According to HSE06, V<sub>Ca</sub> in parawollastonite (CaSiO<sub>3</sub>) (site 4e at 0.03 0.12 0.25) has a trap level E<sub>t</sub> − E<sub>v</sub> (2+/+) of 0.93 eV and a trap depth E<sub>c</sub> − E<sub>t</sub> (2+/+) of 5.78 eV. According to r2SCAN+U, Ba<sub>4</sub>PuRu<sub>3</sub>O<sub>12</sub> [R-3m] has an average Bader charge of Ba of 1.62 e, an average Bader charge of Pu of 2.40 e, an average Bader charge of Ru of 1.72 e and an average Bader charge of O of -1.17 e. At the r2SCAN+rVV10 level, the (100) surface of Cd2Sn2As3P [C2] (ending in half a plane of As over CdSn) shows an outward relaxation of surface As atoms relative to the slab center of 0.10 Å. According to r2SCAN+rVV10 shifted to the HSE06 gap, C12H14AgF6N6P [C2/c] has a long-wavelength refractive index of 1.75, a high-frequency dielectric constant of 3.06, a refractive index at a wavelength of 589 nm of 1.81, an optical birefringence (λ → ∞) of 0.275, a birefringence value (Δn) at λ = 589 nm of 0.340 and an Abbe number of 13.